Computed values

orthorhombic La2AuGaSe5 in Cmc21, #36
functional: r2SCAN+rVV10
occupied Ga 4s band center relative to the valence band maximum: -7.05 eV
gallium 4p occupation number per atom: 1.7
selenium 4p occupation number per atom: 4.6
occupied Se 4p band center relative to the valence band maximum: -2.56 eV

TlGeVI6 in P312
functional: hybrid DFT (HSE06)
theoretical minimum direct band gap: 0.76 eV
theoretical Eg^SOC: 0.41 eV

orthorhombic perovskite YGaO3, gap: HSE06, wavelength: 589, thickness: 500
functional: an independent-particle absorption spectrum (r2SCAN, shifted to HSE06's gap)
theoretical absorption onset offset E_onset − Eg: 0.05 eV
refractive index at 589 nm: 2.00
optical anisotropy Δn (589 nm): 0.031

CdBe2S2Se in C222
functional: DFT (r2SCAN)
lowest optical-branch frequency at the BZ center (negative for an imaginary mode): 37.42 cm^-1
mean electronic dielectric constant ε∞: 7.025
directionally averaged long-wavelength refractive index: 2.651

hexagonal ScCo5 in P6/mmm, #191
functional: DFT (r2SCAN)
cohesive energy (E_coh): 4.70 eV per atom
D_calc: 7.26 g/cm3

hexagonal gallium nitride, As on the N site adjacent to Be on the Ga site
functional: hybrid DFT (HSE06)
remark: As_N–Be_Ga(+4) can rearrange into a lower defect; As_N–Be_Ga(+4) has rearranged away from the named sites; As_N–Be_Ga(+4) may not be converged; As_N–Be_Ga can rearrange into a lower defect; shallow levels aren't counted
maximum stable defect charge q: 4 e

LaOBr(001) grown on Ag3PO4(100)
functional: r2SCAN+rVV10 with HSE06 band edges
valence band discontinuity ΔEv (positive if higher in LaOBr): -1.05 eV
conduction band discontinuity ΔEc (positive if higher in LaOBr): 2.20 eV

rhombohedral Ba8Sr6Pt in R-3, #148
functional: DFT (r2SCAN)
magnetic moment: 0.1 μB/atom

CrSb(PO4)2 in P21/m
functional: r2SCAN+U
effective mass of electrons: 7.30 m_e

monoclinic CsBSe3 in P21/c, #14
functional: r2SCAN + spin-orbit coupling
valence-band spin splitting: 0.00 meV
spin-splitting coefficient αVB: 0.00 eV Å
conduction-band spin splitting Δc: 0.00 meV
conduction band spin splitting parameter αc: 0.00 eV Å

tetragonal CaSnN2 in I-42d, #122
functional: DFT (LDA)
remark: doubtful: it includes the strain energy of another functional's geometry
ΔHf: -0.9 eV per atom

tetragonal Th2N2Te in I4/mmm, #139
functional: DFT (r2SCAN)
phonon cut-off frequency ν_max: 661 cm^-1
zone-center wavenumber νLO of the highest longitudinal mode: 612 cm^-1
DOS-weighted average phonon frequency ωav: 251 cm^-1
Debye temperature θD from the average phonon frequency: 481 K
largest phonon DOS gap: 141 cm^-1
zero-point energy: 46.6 meV/atom

SiSe glass (atomic ratio Si:Se = 27:73)
functional: r2SCAN+rVV10
remark: a learned potential made the glass
material density: 3.401 g/cm3
E: 10.6 GPa
mean coordination number (MCN): 2.54
mean bond distance: 2.300 Å
energy of formation from the elements: -0.320 eV per atom

orthorhombic Nb3Mn2Si3 in Cmcm, #63
functional: DFT (r2SCAN)
K0: 172 GPa

C10H11NO3S in P-1
functional: r2SCAN+rVV10
electron effective mass mn* (density of states): 3.2 m_e
Nc at 300 K: 1.4e+20 cm^-3
energy difference between the first and second conduction bands: 0.35 eV
effective hole mass: 21 m_e
m*_DOS,h: 12 m_e
300 K effective density of valence-band states NV: 1e+21 cm^-3

MnIn in P6/mmm, +2% uniaxial strain along [11-20]
functional: HSE12
V/N: 23 Å³ per atom